Computed values

Formula & Symmetry & Method & Remark & Result \\
\hline
TiSn3O8 & P3m1 & SevenNet-l3i5 (machine-learned potential) & - & unit cell volume 341.8 Å³; number of atoms in the cell 12; volume per atom 28.48 Å³ \\
WMo2S5Te & P3m1 & LDA & - & unit cell volume (9 atoms) 161.4 Å³ \\
Pd12Cu3Al & P4/mmm & r²SCAN & - & unit cell volume 227.5 Å³; number of atoms in the cell 16 \\
TiWCo4Ni2 & Pmm2 & r²SCAN & doubtful & cell volume V (8 atoms) 91.16 Å³; volume per atom 11.39 Å³ \\
PdNi2Zn & P4/mmm & MACE-MPA-0 (machine-learned potential) & - & volume of the conventional unit cell 50.98 Å³; number of formula units Z 1; volume per atom 12.74 Å³ \\
WV2CrN4 & Cmmm & r²SCAN & - & unit cell volume (Z = 2) 150.5 Å³ \\
Co2GeS4 & Pmn21 & r²SCAN & - & volume of the unit cell 285.3 Å³; number of formula units Z 2 \\
YFe3 & R-3m & r²SCAN+D4 & - & cell volume V (hexagonal axes, Z = 9) 563.0 Å³; volume per atom 15.64 Å³ \\
Hg3ZnSTe3 & R3m & PBEsol & - & volume of the unit cell (hexagonal axes) 730.7 Å³; number of formula units Z 3 \\
ordered PtSi0.25Ge0.75 & Pm & PBEsol & - & conventional cell volume (8 atoms) 126.8 Å³; volume per atom 15.86 Å³ \\
Sn3Ge3N8 & Imm2 & PBEsol & - & conventional cell volume (28 atoms) 325.2 Å³ \\
PrSbTe & Pnma & PBE & - & cell volume (12 atoms) 370.1 Å³ \\
InF3 & R-3c & r²SCAN+U+rVV10 & - & conventional cell volume (hexagonal axes, 24 atoms) 335.0 Å³ \\
SbTaBi2Br2 & P-6m2 & PBE+D3(BJ) & - & cell volume V 153.9 Å³; number of formula units Z 1 \\
Ge2STe & Cm & PBEsol & - & volume of the unit cell 365.6 Å³; number of formula units Z 4 \\
Ti4Cd3 & I4/mmm & r²SCAN & - & volume of the unit cell 258.4 Å³; number of formula units Z 2; volume per atom 18.46 Å³ \\
Pt2SnPb & P-6m2 & LDA & - & cell volume V (4 atoms) 82.12 Å³ \\
Lu2RuAgC & P4/mmm & r²SCAN & - & unit cell volume 89.80 Å³; number of formula units Z 1 \\
W4Mo & Fmmm & PBEsol & - & volume of the conventional unit cell 312.4 Å³; number of formula units Z 4; volume per atom 15.62 Å³ \\
Ti4Ir3 & R-3 & PET-OMat-S (machine-learned potential) & - & conventional cell volume (hexagonal axes, 42 atoms) 635.9 Å³ \\
MgGe2SnS5 & P3m1 & LDA & - & conventional cell volume (Z = 1) 174.5 Å³ \\
CsRb3O4 & C2 & LDA & - & conventional cell volume 343.2 Å³; number of formula units Z 2; volume per atom 21.45 Å³ \\
Y2RhGa8 & P4/mmm & r²SCAN & - & cell volume V 202.3 Å³; number of atoms in the cell 11 \\
MgF2 & Pnma & r²SCAN & - & unit cell volume 139.4 Å³; number of formula units Z 4; volume per atom 11.62 Å³ \\
TiSnSSe3 & Cm & optB88-vdW & - & volume of the unit cell (Z = 2) 291.9 Å³; volume per atom 24.32 Å³ \\
CuVO3 & Im-3 & r²SCAN+U & - & cell volume (Z = 8) 380.4 Å³ \\
zincblende AlP & - & PET-MAD-S 1.6 (machine-learned potential) & - & unit cell volume 164.2 Å³; number of atoms in the cell 8 \\
Na2ScHf2As3S2 & I4/mmm & r²SCAN & - & volume of the unit cell 415.8 Å³; number of formula units Z 2 \\
NiIr7 & Fm-3m & BEEF-vdW & - & unit-cell volume (Z = 4) 458.6 Å³ \\
Cs2KCl3 & P-3m1 & r²SCAN+rVV10 & - & volume of the conventional unit cell 224.3 Å³; number of formula units Z 1; volume per atom 37.39 Å³ \\
LuAuGe & P63mc & SevenNet-0 (machine-learned potential) & - & unit cell volume (6 atoms) 122.3 Å³ \\
Ga7Te8Cl5 & P1 & r²SCAN+rVV10 & - & cell volume (Z = 1) 671.8 Å³; volume per atom 33.59 Å³ \\